Computed values

## intermetallic Ba₂CdGa₇ [P-4m2, tetragonal]
PET-OMat-S (machine-learned potential) results
cell volume: 240.3 Å³
number of atoms in the cell: 10

## BaMn₃O₄ (barium manganese oxide) [C2/m, monoclinic]
r2SCAN+U results
volume of the conventional unit cell: 502.7 Å³
number of formula units Z: 4

## Sr₃CuAg₂As₃ (strontium copper silver arsenide) [R32, rhombohedral]
GGA-PBEsol results
unit cell volume (hexagonal axes): 637.5 Å³
number of atoms in the cell: 27
volume per atom: 23.61 Å³

## intermetallic Pd₃Pt₂AuIn₆ [Immm, orthorhombic]
PET-OMat-S (machine-learned potential) results
conventional cell volume (Z = 2): 445.6 Å³

## CsCeO₂ (cesium cerium oxide) [P4/mmm, tetragonal]
MACE-MPA-0 (machine-learned potential) results
remark: doubtful: it relaxed to a cell whose proportions differ from the given one's by over 8%
unit cell volume: 99.55 Å³
number of atoms in the cell: 4

## indium monophosphide [P6₃/mmc, hexagonal]
PET-OMat-S (machine-learned potential) results
conventional cell volume (Z = 2): 86.58 Å³

## α-Cs3Sb2Cl9 [P-3m1]
r2SCAN+rVV10 results
cell volume V (14 atoms): 449.3 Å³
volume per atom: 32.09 Å³

## Pt₄Si (platinum silicide) [Cmmm, orthorhombic]
r²SCAN results
conventional cell volume (10 atoms): 154.4 Å³

## NbTa₃C₂ (niobium tantalum carbide) [C2/m, monoclinic]
GGA-PBEsol results
unit cell volume: 328.1 Å³
number of formula units Z: 4

## Pt₃GeSi₂ [P2₁/m, monoclinic]
r²SCAN results
volume of the unit cell: 185.5 Å³
number of formula units Z: 2

## fcc quicksilver [Fm-3m, cubic]
r²SCAN results
cell volume (4 atoms): 110.1 Å³

## rock-salt cadmium monosulfide
GGA-PBE results
unit cell volume (Z = 4): 166.8 Å³
volume per atom: 20.85 Å³

## Sc5IrGa2 [I4/mmm]
r²SCAN results
unit cell volume: 305.2 Å³
number of formula units Z: 2
volume per atom: 19.07 Å³

## ZnNi₂ZrO₅ (zinc nickel zirconium oxide) [Cmcm, orthorhombic]
r2SCAN+U results
unit cell volume (36 atoms): 360.0 Å³

## WVSi₂C₄ [P3m1, trigonal]
HSE results
cell volume (8 atoms): 88.65 Å³

## TbFeP2 [P4/nmm]
GGA-PBE results
unit cell volume (Z = 2): 131.8 Å³

## SrPb3O4 [Pm]
r2SCAN+rVV10 results
unit cell volume (8 atoms): 144.7 Å³

## plumbous chloride [Fm-3m, cubic]
GGA-PBEsol results
unit cell volume (Z = 4): 331.4 Å³

## CaRuGa2 [Pnma]
MACE-MPA-0 (machine-learned potential) results
conventional cell volume: 308.2 Å³
number of formula units Z: 4
volume per atom: 19.26 Å³

## intermetallic Sc₂ZrCo₂ [P4/mbm, tetragonal]
r²SCAN results
unit-cell volume: 179.6 Å³
number of atoms in the cell: 10
volume per atom: 17.96 Å³

## Mg3ZnS4 [Pm-3m]
PBEsol+D3(BJ) results
unit cell volume: 130.9 Å³
number of formula units Z: 1

## DyAgTe2 [P-421m]
r²SCAN results
conventional cell volume: 237.5 Å³
number of formula units Z: 2

## Rb2TmYTe4 [P2/m]
r2SCAN+rVV10 results
volume of the conventional unit cell: 290.3 Å³
number of formula units Z: 1
volume per atom: 36.29 Å³

## SiGe [Pmm2, orthorhombic]
SOGGA results
unit cell volume: 168.5 Å³
number of atoms in the cell: 8
volume per atom: 21.06 Å³

## intermetallic BaAu₃ [R-3m, rhombohedral]
r²SCAN results
conventional cell volume (hexagonal axes): 315.2 Å³
number of formula units Z: 3

## CsRh₄Zn₂Si₂ (cesium rhodium zinc silicide) [P4/mmm, tetragonal]
r²SCAN results
unit cell volume (9 atoms): 175.2 Å³

## Fe₅Rh₆Ge (iron rhodium germanide) [P2/m, monoclinic]
r²SCAN results
conventional cell volume (12 atoms): 160.9 Å³
volume per atom: 13.41 Å³

## K₂HfTaO₆ (potassium hafnium tantalum oxide) [P4/mmm, tetragonal]
vdW-DF-C09 results
volume of the unit cell: 134.2 Å³
number of formula units Z: 1

## Rb2PbCdCl6 [P4/mmm]
GGA-PBEsol results
unit cell volume (Z = 1): 317.0 Å³
volume per atom: 31.70 Å³

## trimagnesium diarsenide [C2/m, monoclinic]
DFT-LDA results
unit cell volume (10 atoms): 203.6 Å³
volume per atom: 20.36 Å³

## ScTlS₂ (scandium thallium sulfide) [P6₃/mmc, hexagonal]
r²SCAN results
cell volume: 185.6 Å³
number of formula units Z: 2

## manganese(II) molybdate [C2/m, monoclinic]
r2SCAN+rVV10 results
cell volume V (24 atoms): 245.0 Å³